DFT results

With HSEsol, we obtain for Ca4GeSe5 [I4] a computed widest gap near the Fermi level of 2.805 eV and a computed gap between filled and empty levels of 2.805 eV.
With r²SCAN, we obtain for largely disordered Al3Lu on amorphous HfO2 with 4.5 O/nm² between them (remark: a learned potential made the glass) a work function of the parted electrode of 3.769 eV.
With r²SCAN, we obtain for Ni12Pt2Si7 [P-6] a mean Bader charge (Ni) of -0.22 e, a mean Bader charge (Pt) of -0.71 e and a mean Bader charge (Si) of 0.57 e.
With r²SCAN, we obtain for BaPtIn3 [P4/nmm] an interband ε2 (0.5 eV) of 44, an interband ε2 (0.75 eV) of 37, an interband ε2 (1 eV) of 25, an interband ε2 (1.25 eV) of 25, an interband ε2 (1.5 eV) of 35 and an interband ε2 (2 eV) of 19.
Calculations on LaCuOS [P4/nmm] with r²SCAN yield a lowest optical phonon at the zone centre (negative if imaginary) of 62.54 cm⁻¹, a mean electronic relative permittivity of 6.654 and a long-wavelength refractive index (mean over directions) of 2.579.
With r2SCAN+rVV10, we obtain for NiCoTe2 [Ibam] a log moment slope with log volume of 1.03 and a hydrostatic bulk modulus of 33.2 GPa.
With r²SCAN, we obtain for CaAg2Se2 [P-3m1] a rms displacement along one axis at 298 K (Ag) of 0.150 Å, a rms displacement along one axis at 298 K (Ca) of 0.112 Å and a rms displacement along one axis at 298 K (Se) of 0.104 Å.
Calculations on In3GaSe2S2 [R3m] (-1.5% [11-20] uniaxial strain) with rVV10 yield a computed smallest direct gap of 0.334 eV.
Calculations on MnRhIrGa [F-43m] with r²SCAN yield a permittivity at 633 nm (ε1) of 7.8 and a permittivity at 633 nm (ε2) of 20.
Calculations on a Co2FeAl(111) (Fm-3m)/Ag2BaGeS4(100) (I-42m) stack with r2SCAN+rVV10 yield a shortest distance across of 2.16 Å and an interface dipole of -0.87 eV.
With r²SCAN, we obtain for YRuSi2 [Pnma] an absorption of a small sphere in water (400 to 700 nm) of 17 μm²/μm³ and an absorption of a small sphere in water (700 to 1350 nm) of 5.4 μm²/μm³.
With r²SCAN, we obtain for CaFe6Ge6 [Immm] a resistivity times mean free path along worst axis of 48.8 ×10⁻¹⁶ Ω m².
With r²SCAN, we obtain for MgPaSbO6 [P-31c] an electrons per atom (filled shells, Pa 6d) of 1.5, a band centre from the valence band top (filled shells, Pa 6d) of -3.13 eV, an electrons per atom (filled shells, Pa 5f) of 1.4, a band centre from the valence band top (filled shells, Pa 5f) of -1.76 eV, an electrons per atom (filled shells, Sb 5s) of 0.7 and a band centre from the valence band top (filled shells, Sb 5s) of -7.53 eV.
Calculations on AlN [F-43m] (+1% biaxial strain in the (001) plane) with PBEsol yield a computed band gap of 3.05 eV. As measured, unstrained AlN (zincblende, F-43m) has a band gap of 5.34 eV.
Calculations on ScNb2O6 [P21/c] with r²SCAN yield a field gradient Vzz (Sc) of 3.70 ×10²¹ V/m², a field gradient's asymmetry (Sc) of 0.20, a quadrupole coupling size (Sc) of 19.7 MHz, a highest NQR line (Sc) of 4.20 MHz, a field gradient Vzz (Nb) of -2.91 ×10²¹ V/m² and a field gradient's asymmetry (Nb) of 0.43.
With r²SCAN, we obtain for WNiB2 [Pnma] a bulk modulus of 326 GPa.